Simulation summary

r2SCAN run on Cr₃Rb₂As₃ (Amm2) finished: degree of transport spin polarisation = -41 %
r2SCAN+rVV10 run on UNiCsS₃ (Cmcm) finished: degree of transport spin polarisation = 100 %